Computed values

rev-vdW-DF2 gives Pt2Cu3Ag3 in Fmmm a cell volume V (32 atoms) of 471.0 Å³.

GGA-PBEsol gives Ru5Pt3 in C2/m a unit cell volume (16 atoms) of 222.5 Å³.

GFN1-xTB (tight binding) gives alpha-tin a volume of the unit cell (8 atoms) of 275.5 Å³ and a volume per atom of 34.44 Å³.

r²SCAN gives CaFeNiAs2 in I-4m2 a unit-cell volume of 173.7 Å³ and a number of formula units Z of 2.

GGA-PBEsol gives rock-salt lanthanum phosphide in Fm-3m a cell volume (8 atoms) of 213.4 Å³ and a volume per atom of 26.68 Å³.

revPBE gives BaAl4Se7 in Pc a cell volume of 689.3 Å³, a number of formula units Z of 2 and a volume per atom of 28.72 Å³.

GGA-PBE gives Ba2ZrTiO6 in Pmm2 a volume of the conventional unit cell of 143.8 Å³ and a number of formula units Z of 1.

r²SCAN gives Hf2VIr3 in R-3m a unit cell volume (hexagonal axes, 18 atoms) of 293.4 Å³ and a volume per atom of 16.30 Å³.

r2SCAN-L predicts that L12 PdAu3 has a cell volume (Z = 1) of 69.40 Å³.

MACE-MPA-0 (machine-learned potential) predicts that SrPd2As2 in I4/mmm has a cell volume V (10 atoms) of 203.4 Å³.

r²SCAN gives CSiGe2 in Pmn2_1 a conventional cell volume (Z = 2) of 130.0 Å³.

r²SCAN predicts that Ta2NbN3 in P-6 has a unit cell volume of 68.66 Å³ and a number of formula units Z of 1.

AM05 gives MgTi2Pt2 in Immm a unit cell volume (Z = 2) of 165.0 Å³.

HSE12 gives Zr3V3C5N in P4/mmm (remark: doubtful) a volume of the unit cell of 133.0 Å³ and a number of atoms in the cell of 12.

r²SCAN gives NaAg3HfTe4 in P-43m a unit cell volume (9 atoms) of 294.2 Å³ and a volume per atom of 32.69 Å³.

rSCAN gives Cr3MnAl2 in P4mm a volume of the unit cell (6 atoms) of 71.91 Å³ and a volume per atom of 11.98 Å³.